| compound | space group | theory | remark | magnetic moment [μB per formula unit] |
|---|---|---|---|---|
| Zr₇HfN₈ | No. 225 | DFT (r2SCAN) | - | 0.00 |
| PtNiSi₂ | No. 26 | DFT (r2SCAN) | - | 0.00 |
| V₇Sc₃C₈ | No. 87 | DFT (PBEsol) | - | 0.00 |
| Sr₂ZnO₆Se | No. 29 | DFT (r2SCAN) | - | 0.00 |
| OsAg₂Cl₆ | No. 148 | r²SCAN+rVV10 | - | 0.00 |
| NiPt₄ | No. 87 | DFT (PBEsol) | - | 1.12 |
| Au₂FeZr₅ | No. 62 | DFT (r2SCAN) | - | 0.00 |
| V5W5Si6 | Amm2 | DFT (r2SCAN) | - | 0.00 |
| vacancy-ordered double perovskite PbRb₂Cl₆ | - | hybrid DFT (HSE06) | - | 0.00 |
| V₁₂Ta₄Ge₃C₁₂As₃ | No. 25 | DFT (r2SCAN) | the magnetic order is undecided | 0.00 |
| MnGe | P6/mmm | DFT (r2SCAN) | - | 2.20 |
| Pt₃Co₇Fe₂ | No. 8 | WC | another spin order may be lower | 18.27 |
| MoTiGdN₄ | No. 12 | DFT (r2SCAN) | - | 6.89 |
| Al₂ReW | No. 99 | DFT (r2SCAN) | - | 0.00 |
| Ir₇Ta | No. 123 | DFT (r2SCAN) | - | 0.00 |
| Zn₃Co₂₀B₆ | No. 225 | DFT (r2SCAN) | - | 27.99 |